Calculated properties

We ran RPA on RPBE's orbitals, for r2SCAN's lowest face on rock-salt ZnO [Fm-3m] and found that its surface formation energy calculated within the random-phase approximation (RPA) is 0.84 J m-2.